intermetallic Sr2Au4Ga3Al (P-4m2) / r2SCAN meta-GGA / mean Bader basin volume V_Bader of Sr: 18.8 Å³ / mean Bader basin volume V_Bader of Au: 28.6 Å³ / mean Bader basin volume V_Bader of Ga: 16.9 Å³ / mean Bader basin volume V_Bader of Al: 10.5 Å³
CrTi4Se8 (R-3m) / r2SCAN meta-GGA / mean Bader basin volume V_Bader of Cr: 12.2 Å³ / mean Bader basin volume V_Bader of Ti: 9.9 Å³ / mean Bader basin volume V_Bader of Se: 29.1 Å³
CaY2Pt2 (P4/mbm) / r2SCAN meta-GGA / mean Bader basin volume V_Bader of Ca: 16.6 Å³ / mean Bader basin volume V_Bader of Y: 16.8 Å³ / mean Bader basin volume V_Bader of Pt: 34.5 Å³
ZnVSi2O6 (C2/c) / r²SCAN+U / mean Bader basin volume V_Bader of Zn: 10.6 Å³ / mean Bader basin volume V_Bader of V: 10.1 Å³ / mean Bader basin volume V_Bader of Si: 2.8 Å³ / mean Bader basin volume V_Bader of O: 14.3 Å³
rubidium thallium cadmium chloride (RbTlCdCl6) (P312) / r²SCAN+rVV10 / mean Bader basin volume V_Bader of Rb: 29.0 Å³ / mean Bader basin volume V_Bader of Tl: 17.7 Å³ / mean Bader basin volume V_Bader of Cd: 15.8 Å³ / mean Bader basin volume V_Bader of Cl: 33.5 Å³
intermetallic FePd3 (I4/mmm) / r2SCAN meta-GGA / mean Bader basin volume V_Bader of Fe: 10.8 Å³ / mean Bader basin volume V_Bader of Pd: 15.6 Å³
K3Bi2(PO4)3 (C2/c) / r2SCAN meta-GGA / mean Bader basin volume V_Bader of K: 18.3 Å³ / mean Bader basin volume V_Bader of Bi: 17.7 Å³ / mean Bader basin volume V_Bader of P: 2.9 Å³ / mean Bader basin volume V_Bader of O: 15.5 Å³
C32H28Cl4CuN6O2 (P-1) / r²SCAN+rVV10 / mean Bader basin volume V_Bader of N: 11.4 Å³ / mean Bader basin volume V_Bader of H: 6.3 Å³ / mean Bader basin volume V_Bader of Cu: 11.1 Å³ / mean Bader basin volume V_Bader of C: 10.5 Å³ / mean Bader basin volume V_Bader of O: 12.4 Å³ / mean Bader basin volume V_Bader of Cl: 31.3 Å³